DFT results

Within r2SCAN with HSE06 band edges, Li on Ca's site in Ca(OH)Cl (P63mc) (in the growth that favours it most) is found to have a formation energy with the Fermi level at midgap of 0.24 eV.

The point defect Li_Mg in ordered Mg0.25Hg0.25Zn0.5S (I-42m, tetragonal) (in the growth environment that most promotes this defect) was studied in r2SCAN with HSE06 band edges, where its formation energy with the Fermi level at midgap equals 0.11 eV.

S vacancy in δ-GeS2 (I41/acd) (site 16d at 0 0.25 0.01, in the growth that favours it most) was studied in r2SCAN+rVV10 with HSE06 band edges (remark: further charges may be stable), where its formation energy with the Fermi level at midgap equals 0.93 eV.

Y on As's site in zircon-type YAsO4 (I41/amd) (in the growth that favours it most) was studied in r2SCAN with HSE06 band edges, where its formation energy with the Fermi level at midgap equals 4.16 eV.

Within r2SCAN+rVV10 with HSE06 band edges, the point defect Mg_Cu in InMgCuTe3 (Cm, monoclinic) (in the growth environment that most promotes this defect) is found to have a formation energy with the Fermi level at midgap of 0.29 eV.

Within r2SCAN with HSE06 band edges, the point defect O_N in SrS2C2N2 (C2/c, monoclinic) (chemical potential limit: equilibrium with host decomposition phases) is found to have a formation energy with the Fermi level at midgap of 1.76 eV.

Mg on La's site in LaMg2NbN4 (Pmn21) (in the growth that favours it most) was studied in r2SCAN with HSE06 band edges (remark: further charges may be stable), where its formation energy with the Fermi level at midgap equals 1.06 eV.

The point defect Cd_In in InCdSbTe (R3m, rhombohedral) (in the growth environment that most promotes this defect) was studied in r2SCAN+rVV10 with HSE06 band edges, where its formation energy with the Fermi level at midgap equals 0.34 eV.

O vacancy in Na5Pr4Si4O16F (I-4) (site 8g at 0.2 0.77 0.05, in the growth that favours it most) was studied in r2SCAN with HSE06 band edges (remark: further charges may be stable), where its formation energy with the Fermi level at midgap equals -0.12 eV.

Within r2SCAN with HSE06 band edges, the point defect Ge_S in BeAg2GeS4 (I-4, tetragonal) (in the growth environment that most promotes this defect) is found to have a formation energy with the Fermi level at midgap of 2.39 eV.

Interstitial H in RbSbS2 (P-1) (in the growth that favours it most) was studied in r2SCAN+rVV10 with HSE06 band edges, where its formation energy with the Fermi level at midgap equals 1.25 eV.

The point defect V_O in witherite (BaCO3) (Pnma, orthorhombic) (8d site (0.08, 0.04, 0.82), growth conditions most favorable to the defect) was studied in r2SCAN with HSE06 band edges, where its formation energy with the Fermi level at midgap equals 1.48 eV.

Within r2SCAN with HSE06 band edges, the point defect Li_i in cubic Dy2O3 (in the growth environment that most promotes this defect) (remark: further charges may be stable) is found to have a formation energy with the Fermi level at midgap of -0.93 eV.

Within r2SCAN with HSE06 band edges, the point defect Sc_i in Sc2TeO6 (P42/mnm, tetragonal) (in the growth environment that most promotes this defect) is found to have a formation energy with the Fermi level at midgap of 4.27 eV.

Within r2SCAN+rVV10 with HSE06 band edges, the point defect Li_i in AuSeO3Cl (P-1, triclinic) (chemical potential limit: equilibrium with host decomposition phases) (remark: further charges may be stable) is found to have a formation energy with the Fermi level at midgap of 0.44 eV.

The point defect O_I in rhombohedral SbI3 (chemical potential limit: equilibrium with host decomposition phases) was studied in r2SCAN+rVV10 with HSE06 band edges (remark: further charges may be stable), where its formation energy with the Fermi level at midgap equals 0.64 eV.